Al on Sn's site in Zn2Sn2As3P (C2) (in the growth that favours it most) was studied in r2SCAN+rVV10 with HSE06 band edges, where its E_form (EF at midgap) equals 0.22 eV.
Within PET-OMAD-S (machine-learned potential), BiSTe (C2/m, monoclinic) (uniaxial strain ε = +2.4% along [010]) is found to have a lowest zone-centre optic mode frequency (negative when imaginary) of 33.91 cm^-1.
Within vdW-DF2, CuMoTaV (F-43m, cubic) is found to have a density of states within about 0.2 eV of the Fermi energy of 1.134 states/eV per atom, an average Fermi velocity of 2.484 10⁵ m/s, a degree of spin polarisation around EF of -2.33 % and a largest atomic spin magnetic moment of 0.475 μB.
Within r2SCAN+U+rVV10, HgMn5Cl12 (C2/m) is found to have a TC of 8.8 K, a MFA critical temperature Tc of 17 K, a ΘCW of 14 K and a magnon bandwidth W of 3.3 meV.